At the r2SCAN level, Y2Rh5GeB2 (P4/mbm) shows a mean interband ε2 from 800 to 2500 nm of 34.

At the r2SCAN level, Sc2TiRu3 (P4/mmm) shows a mean interband ε2 from 800 to 2500 nm of 11.